Task: estimate the r²SCAN with spin–orbit coupling result for Cs6AuBr2Cl3 (space group C2/m, monoclinic).
Answer: energy separation of the spin-split valence bands 0.00 meV, spin-splitting coefficient α_VB 0.00 eV Å, spin splitting of the conduction band 0.00 meV and linear spin-splitting coefficient of the conduction band 0.00 eV Å

Task: estimate the DFT (r2SCAN) result for K3LaGe2O7 (space group P63/mmc).
Answer: effective mass of electrons 0.57 m0

Task: estimate the MACE-MPA-0 (machine-learned potential) result for SnWO5 (space group C2, monoclinic).
Answer: Hill shear modulus 65.42 GPa, polycrystalline Young's modulus (Hill) 166.0 GPa, isotropic Poisson ratio (VRH) 0.269, longitudinal acoustic velocity (polycrystalline average) 5.321 km/s, transverse wave speed c_T in a polycrystalline solid 2.993 km/s and θ_D^el 428.0 K

Q: What does DFT (r2SCAN) give for AgMgP2O7 (space group C2)?
A: The average volume per atom is 11.4 Å³ per atom.